Calculated properties

When Al1 Cu4 S4 [#121] is calculated with r²SCAN, the elastic shear modulus is 31.7 GPa, the E is 83.8 GPa, the Poisson's coefficient ν is 0.32, the D_calc is 4.45 g/cm3, the bulk modulus B is 79.5 GPa and the universal elastic anisotropy index is 0.53.